Calculated properties

Compound, Functional, Electron barrier [eV]
Pd (111)/MgO (001) (rock salt type), r2SCAN+rVV10 with HSE06 band edges, 4.24